First-principles data

Mn2Al9 (space group #38)
functional: r²SCAN
cell volume: 654.3 Å³
number of formula units Z: 4

In2Ga2Al3Sb7 (space group #119)
functional: GGA-PBE
cell volume: 902.4 Å³
number of formula units Z: 2

Y2Zn2O5 (space group #33)
functional: r²SCAN
cell volume: 475.6 Å³
number of atoms in the cell: 36
volume per atom: 13.21 Å³

Nb4Ir4Ga2BiSb (space group I-4)
functional: GGA-PBEsol
cell volume: 454.6 Å³
number of atoms in the cell: 24

lithium zinc antimonide (LiZnSb) (space group #216)
functional: r²SCAN
cell volume: 244.2 Å³
number of formula units Z: 4

CoIr2S5 (space group P-1)
functional: r2SCAN+rVV10
cell volume (Z = 2): 240.0 Å³

CsNaBr2 (space group #123)
functional: r2SCAN+rVV10
cell volume: 150.7 Å³
number of formula units Z: 1

SrHgHf2O6 (space group #63)
functional: r²SCAN
cell volume (Z = 4): 528.8 Å³

dilithium oxide (Li2O) (space group #189)
functional: r²SCAN
cell volume (Z = 3): 67.23 Å³
volume per atom: 7.470 Å³

Pt4Si (space group P4/nmm)
functional: r²SCAN
cell volume (Z = 2): 153.8 Å³

Hf2TiN3 (space group #164)
functional: PET-MAD-S 1.6 (machine-learned potential)
cell volume: 65.87 Å³
number of atoms in the cell: 6

TlYTe2 (space group #160)
functional: r²SCAN
cell volume (hexagonal axes, 12 atoms): 423.6 Å³